First-principles data

DFT (r2SCAN) predicts that Y2Rh3In (space group R-3m) has a total magnetic moment of 0.00 μB/formula unit. optB86b-vdW gives Hf2Mn3Fe (space group R-3m) (remark: other calculations of this phase find no net moment) a total magnetic moment per formula unit of 3.20 μB. DFT (r2SCAN) gives Zn4SeS3 (space group P-43m) a magnetic moment of 0.00 μB per formula unit. DFT (r2SCAN) predicts that Li2WFe3O8 (space group Cc) (remark: another spin order may be lower) has a total spin moment of 4.12 μB/formula unit. DFT (r2SCAN) gives Ba6Mg19Al4 (space group I4/mmm) (remark: the magnetic order is undecided) a total magnetic moment of 0.75 μB/formula unit. DFT (r2SCAN) predicts that Sr2GdO4 (space group Pbam) has a total spin moment of 6.00 μB/formula unit. r2SCAN+rVV10 predicts that ScGaO3 (space group Pnma) has a total magnetic moment per formula unit of 0.00 μB. DFT (r2SCAN) predicts that HfCrB4 (space group Pbam) (remark: the magnetic order is undecided) has a magnetic moment of 1.23 μB per formula unit. DFT (PBEsol) gives Cr3Co (space group Immm) (remark: another spin order may be lower) a total magnetic moment per formula unit of 1.39 μB. r2SCAN+rVV10 gives VTcI6 (space group P4_2/m) a magnetic moment of 0.00 μB/formula unit. DFT (PBEsol) gives MgBeCu2F8 (space group P-1) (remark: another spin order may be lower) a net magnetic moment per f.u. of 2.00 μ_B. r2SCAN+rVV10 gives CsNa4Cu3Cl12 (space group Im-3) a net magnetic moment of 0.67 μB/formula unit. DFT (r2SCAN) predicts that Rb8Sb2O9 (space group P-1) has a total spin moment of 0.00 μB/formula unit. r2SCAN+U+rVV10 predicts that CrO(OH) (space group Cmc21) has a magnetic moment per formula unit of 0.00 μB. hybrid DFT (HSE06) predicts that Hf5WCo4 (space group P4/mmm) (remark: another spin order may be lower) has a total magnetic moment of 3.43 μB per formula unit. r2SCAN+U gives Rb2NaCeBr6 (space group P2_1/c) a net moment of 1.0 μB/formula unit.